Within r²SCAN, Sc12C5O in C2/m is found to have a volume of the conventional unit cell of 624.6 Å³ and a number of formula units Z of 2.

WMoC in P2_12_12 was studied in GGA-PBE, where its volume of the conventional unit cell (Z = 4) equals 151.0 Å³.

Within PET-OMAD-S+D3(BJ) (machine-learned potential), Y3InGa3AlN8 in Pm is found to have a volume of the conventional unit cell of 220.5 Å³, a number of formula units Z of 1 and a volume per atom of 13.78 Å³.

RaTa2Se4 in Pbcm was studied in r2SCAN+rVV10, where its volume of the conventional unit cell equals 713.4 Å³, its number of atoms in the cell equals 28 and its volume per atom equals 25.48 Å³.

Within PET-OMAD-S (machine-learned potential), Pb3Sn3S2Se4 in P-3m1 is found to have a volume of the conventional unit cell of 317.3 Å³, a number of formula units Z of 1 and a volume per atom of 26.44 Å³.

TmPt2Si in Pnma was studied in r²SCAN, where its volume of the conventional unit cell (16 atoms) equals 271.7 Å³.

Within r²SCAN, Al2Ge2O7 in Fd-3m is found to have a volume of the conventional unit cell of 812.0 Å³, a number of formula units Z of 8 and a volume per atom of 9.227 Å³.

Within PET-OMAD-S (machine-learned potential), Hg3SeTe2 in P-3m1 is found to have a volume of the conventional unit cell (6 atoms) of 153.6 Å³.

TiTaO4 in I-4m2 was studied in GGA-PBE, where its volume of the conventional unit cell (Z = 2) equals 152.6 Å³ and its volume per atom equals 12.72 Å³.

Within GGA-PBEsol, AgLi8 in I4/mmm is found to have a volume of the conventional unit cell of 326.0 Å³ and a number of formula units Z of 2.

Y3PO3 in C2/m was studied in r²SCAN, where its volume of the conventional unit cell equals 479.6 Å³ and its number of atoms in the cell equals 28.

Within r2SCAN+D3(BJ)-ATM+SOC, Ta2RuPt in I4/mmm is found to have a volume of the conventional unit cell (8 atoms) of 126.5 Å³.

Within N12, Au9AlSn2 in P4/mmm is found to have a volume of the conventional unit cell of 217.3 Å³ and a number of formula units Z of 1.

K2PbZn2S4 in C2/m was studied in SevenNet-l3i5 (machine-learned potential), where its volume of the conventional unit cell equals 472.1 Å³, its number of formula units Z equals 2 and its volume per atom equals 26.23 Å³.

Within r2SCAN+U, La3MgAlO7 in P6_3 is found to have a volume of the conventional unit cell of 334.3 Å³ and a number of formula units Z of 2.

Within GGA-PBE, BaPbTi2O6 in Imm2 is found to have a volume of the conventional unit cell of 265.5 Å³, a number of formula units Z of 2 and a volume per atom of 13.27 Å³.

Within PBE+D3(BJ), cubic CsO4Cl is found to have a volume of the conventional unit cell of 490.0 Å³, a number of atoms in the cell of 24 and a volume per atom of 20.42 Å³.

Co2GeSi in P4/mmm was studied in GGA-PBEsol, where its volume of the conventional unit cell (4 atoms) equals 44.82 Å³.

Within r²SCAN, NaLuGe in Pnma is found to have a volume of the conventional unit cell (Z = 4) of 303.8 Å³ and a volume per atom of 25.32 Å³.

Ba2Ti2Fe2As4O in I4/mmm was studied in r²SCAN, where its volume of the conventional unit cell (22 atoms) equals 454.5 Å³.

La2FeCoO6 in P2_1/c was studied in PBE+U, where its volume of the conventional unit cell equals 245.8 Å³ and its number of atoms in the cell equals 20.

MgZn3S2Se2 in R3m was studied in WC, where its volume of the conventional unit cell (hexagonal axes) equals 533.4 Å³ and its number of formula units Z equals 3.

Within PET-OMat-S+D3(BJ) (machine-learned potential), WSSe in P-3m1 is found to have a volume of the conventional unit cell of 112.8 Å³ and a number of atoms in the cell of 6.

Ga4AlAsSb4 in Cm was studied in r²SCAN, where its volume of the conventional unit cell equals 552.9 Å³, its number of atoms in the cell equals 20 and its volume per atom equals 27.65 Å³.

Within r²SCAN, AlGaSe5 in I-4 is found to have a volume of the conventional unit cell (Z = 2) of 353.9 Å³ and a volume per atom of 25.28 Å³.

Within r2SCAN+D3(BJ), BaThF6 in Fm-3m is found to have a volume of the conventional unit cell of 900.1 Å³ and a number of formula units Z of 4.

Within HSE06, Ge4Si in I41/amd is found to have a volume of the conventional unit cell of 446.1 Å³, a number of formula units Z of 4 and a volume per atom of 22.31 Å³.

Mo2N3 in Cmc2_1 was studied in r²SCAN, where its volume of the conventional unit cell (20 atoms) equals 339.6 Å³.

CaMg2(PO4)2 in P-3 was studied in r²SCAN, where its volume of the conventional unit cell equals 174.1 Å³, its number of formula units Z equals 1 and its volume per atom equals 13.39 Å³.

RuCo2Si4 in R-3m was studied in GFN1-xTB (tight binding), where its volume of the conventional unit cell (hexagonal axes) equals 299.4 Å³, its number of formula units Z equals 3 and its volume per atom equals 14.26 Å³.

CdSnHg2TeS3 in I4/mmm was studied in GGA-PBEsol, where its volume of the conventional unit cell (Z = 4) equals 729.4 Å³.

MoRuCo in Amm2 was studied in MACE-MPA-0 (machine-learned potential), where its volume of the conventional unit cell equals 160.8 Å³ and its number of formula units Z equals 4.